First-principles data

Crystal	Symmetry	System	Theory	Remark	Result	observed
rhombohedral USr3NaO6	#167	-	r2SCAN+U	-	local magnetic moment on U 0.89 Bohr magnetons	-
trigonal Hg5MgSeTe5	#156	-	DFT-r2SCAN	-	a-axis lattice constant 4.586 Å; lattice constant c 22.43 Å; ρ 7.089 g cm⁻³; average nearest-neighbour interatomic distance 2.797 Å; d_min(Mg–first shell) 2.706 Å; first-shell Mg bond distance (max.) 2.812 Å	-
monoclinic InRh4Sb3	#6	-	DFT-r2SCAN	-	Fermi-level DOS projected onto Rh 4d orbitals (per eV per Rh atom) 0.20; Fermi-level DOS projected onto In 5s orbitals (per eV per In atom) 0.022; Fermi-level DOS projected onto In 5p orbitals (per eV per In atom) 0.11; Fermi-level DOS projected onto Sb 5s orbitals (per eV per Sb atom) 0.025; Fermi-level DOS projected onto Sb 5p orbitals (per eV per Sb atom) 0.14	-
monoclinic C15H17N3O2	#4	-	r2SCAN + spin-orbit coupling	-	bandgap (r2SCAN, SOC included) 3.40 eV	-
tetragonal Ga2AgSc3	#123	-	DFT-r2SCAN	-	volume per atom 19.1 Å3/atom	-
monoclinic ZrCaSi2O7	#5	point defect Ca_Zr	r2SCAN with HSE06 band edges	-	spectral width of the emission at room temperature (e⁻ capture, initial q = -1) 0.80 eV	-
Ga2InNSb2	Imm2	-	r2SCAN+SOC	-	volume per atom 23.5 Å3/atom	-
double perovskite RuNiLa2O6	-	-	r2SCAN+U	-	energy above hull (E_hull) 0.0 meV per atom; ρ 7.19 g cm⁻³	-
amorphous Al58La42 oxynitride with 47% N	-	-	r2SCAN+rVV10	a learned potential made the glass	k_min(300 K) in the Cahill-Pohl model 0.95 W/mK; Cahill-Pohl minimum thermal conductivity at high temperature 1.1 W/mK; longitudinal wave velocity 5.64 km/s; transverse sound velocity vt 2.94 km/s	-
β-AlGaO3/β-Al1.5Ga0.5O3 on β-Al1.5Ga0.5O3(001)	-	-	a dielectric-dependent hybrid + spin-orbit coupling	-	CBM of β-Al1.5Ga0.5O3 relative to β-AlGaO3 0.403 eV; theoretical band gap of β-AlGaO3 6.473 eV; theoretical band gap of β-Al1.5Ga0.5O3 7.041 eV	-
orthorhombic InAgHf4	#65	-	DFT-r2SCAN	-	volume-specific absorption cross-section σ_abs/V of a small sphere in H₂O (400–700 nm) 13 μm²/μm³; volume-specific absorption cross-section σ_abs/V of a small sphere in H₂O (700–1350 nm) 5.1 μm²/μm³	-
YNi6Ga4	P-6m2	-	DFT-r2SCAN	-	imaginary dielectric function ε2 (interband only) at 0.5 eV 64; imaginary dielectric function ε2 (interband only) at 0.75 eV 48; imaginary dielectric function ε2 (interband only) at 1 eV 42; imaginary dielectric function ε2 (interband only) at 1.25 eV 34; imaginary dielectric function ε2 (interband only) at 1.5 eV 25; imaginary dielectric function ε2 (interband only) at 2 eV 17	-
trigonal ordered MgS0.5Te0.5	#156	-3% uniaxial strain along [0001]	sX-LDA	-	theoretical Eg (direct) 2.137 eV; strain energy 4.177 meV per atom; σ (uniaxial, tension positive) -1.673 GPa	-
α-MnMoO4	C2/m	-	r2SCAN+U+rVV10	-	ρ 4.19 g cm⁻³; energy relative to competing phases 48 meV per atom	density = 4.05 g/cm³ (monoclinic, 298 K)
ZrS2	R-3m	Al on Zr's site	DFT-HSE06	-	(-/+) level relative to the valence band maximum 0.42 eV; (-/+) level's depth below the conduction band minimum 1.21 eV	-
tetragonal Sn2AgCdSr	#119	-	DFT-PBEsol	-	ρλ figure of merit for c-axis transport 29.09 10⁻¹⁶ Ω m²	-